trigonal Al2GaP3 (space group P3m1, no. 156) by DFT (PBEsol) → ε_s 11.2
cubic V2NiS4 (space group Fd-3m, no. 227), double counting: fixed, kelvin: 600 by PBEsol+DMFT at 600 K with a fixed double counting, paramagnetic → DMFT spectral gap in the paramagnetic state 0.0 eV, m*/m_band (DMFT) 2.1, γ per formula unit (DMFT) 32.6 mJ/(mol K²), largest long-lived local moment of the paramagnet along a single axis from dynamical mean-field theory 1.0 μ_B, maximum instantaneous local moment along a single axis (DMFT) 2.07 μ_B
TiP2S6 (space group Fdd2), temperature: 300 by r2SCAN+rVV10 → lattice thermal conductivity along the most conductive direction at 300 K (BTE, r2SCAN) 3.74 W/m·K, lattice thermal conductivity along the least conductive direction at 300 K (dispersion-corrected r2SCAN) 1.53 W/m·K, ratio of the largest to the smallest principal lattice thermal conductivity at 300 K in r2SCAN with van der Waals interactions 2.4, Tr(κ_L)/3 of the isotopically pure material at 300 K (BTE, r2SCAN functional) 2.72 W/m·K, mean relative phonon linewidth at 300 K (dispersion-corrected r2SCAN) 1.3 %, fraction of the phonon thermal conductivity carried by interband tunneling at 300 K (r2SCAN BTE) 7 %
LiCaCd2 (space group Fm-3m) by r2SCAN meta-GGA → heat of formation -0.24 eV atom⁻¹